First-principles data

GGA-PBEsol run on Al1 Er1 O8 P2 [I-4m2] finished: unit cell volume (Z = 2) = 252.2 Å³
WC run on Cu2 Hg1 S1 Se3 Si1 [Cm] finished: cell volume V (Z = 2) = 341.5 Å³, volume per atom = 21.34 Å³
r2SCAN meta-GGA run on V5O4(PO4)2 [P-1] finished: unit cell volume = 201.0 Å³, number of atoms in the cell = 19
r2SCAN+D3(BJ) run on Fe1 O4 [C2/c] finished: cell volume V (20 atoms) = 253.5 Å³
r2SCAN meta-GGA run on Mo3 O7 Zn1 [R3] finished: unit cell volume (hexagonal axes, 33 atoms) = 371.2 Å³, volume per atom = 11.25 Å³
HSE06 hybrid DFT run on In2 La1 Pd1 Si1 [Imm2] finished: volume of the conventional unit cell = 221.0 Å³, number of formula units Z = 2
r2SCAN meta-GGA run on Au3 Ta1 [Pmmn] finished: cell volume V = 137.9 Å³, number of formula units Z = 2
HSEsol run on ordered K2SbBr1.5Cl4.5 [P1] finished: volume of the unit cell (36 atoms) = 1096 Å³
MACE-MPA-0 (machine-learned potential) run on Ge4 S2 Se1 Te1 [Cm] finished: conventional cell volume = 376.7 Å³, number of formula units Z = 2
r2SCAN+rVV10 run on Cu1 K1 La2 Se4 [Cmcm] finished: unit cell volume = 907.5 Å³, number of formula units Z = 4, volume per atom = 28.36 Å³
r2SCAN+rVV10 run on Ca3 Pb4 Se7 [R3] finished: volume of the conventional unit cell (hexagonal axes, 42 atoms) = 1168 Å³
PET-MAD-S 1.6 (machine-learned potential) run on ordered InP0.5Sb0.5 [P3m1] finished: cell volume (12 atoms) = 361.1 Å³, volume per atom = 30.09 Å³
r2SCAN meta-GGA run on Ca2 O6 Sr1 [I4/mmm] finished: cell volume V = 227.7 Å³, number of formula units Z = 2, volume per atom = 12.65 Å³
r2SCAN meta-GGA run on Li2 N7 Y6 [R-3] finished: unit cell volume (hexagonal axes) = 617.4 Å³, number of atoms in the cell = 45
r2SCAN meta-GGA run on Pd1 Re3 [Pm-3m] finished: unit cell volume (Z = 1) = 58.20 Å³
GGA-PBE run on Ga3O3(PO4) [R3m] finished: unit cell volume (hexagonal axes, Z = 3) = 379.2 Å³